Computed values

baddeleyite-type hafnia, C–S complex (C_O–S_O) / HSE06 (remark: the host may rearrange around C_O–S_O(+8); C_O–S_O(+8) may not be converged; a level of C_O–S_O may be missing) / spin magnetic moment in the +8 charge state: 0 Bohr magnetons
orthorhombic disilicon dinitride oxide [#36], oxygen divacancy (V_O–V_O) / HSE06 (remark: v_O–v_O(+4) may not be converged) / spin magnetic moment in the +4 charge state: 0 Bohr magnetons
diamond-cubic Ge [Fd-3m], Bi on Ge's site next to interstitial H / HSE06 / spin magnetic moment in the 0 charge state: 0 Bohr magnetons
monoclinic ZrO2 [P21/c], Al on Zr's site / HSE06 / spin magnetic moment in the 0 charge state: 1 Bohr magnetons / spin magnetic moment in the -1 charge state: 0 Bohr magnetons
alpha-quartz SiO2 [P3221], vacancy of O next to a vacancy of Si / HSE06 (remark: v_O–v_Si(-4) may not be converged) / spin magnetic moment in the -4 charge state: 0 Bohr magnetons
4H-silicon carbide [#186], S–vacancy complex (S_C–V_C) / HSE06 / spin magnetic moment in the +3 charge state: 1 Bohr magnetons / spin magnetic moment in the +2 charge state: 0 Bohr magnetons / spin magnetic moment in the +1 charge state: 1 Bohr magnetons / spin magnetic moment in the 0 charge state: 0 Bohr magnetons
wurtzite aluminum nitride, Si–Zr complex (Si_Al–Zr_Al) / HSE06 (remark: the host may rearrange around Si_Al–Zr_Al(-1)) / spin magnetic moment in the -1 charge state: 1 Bohr magnetons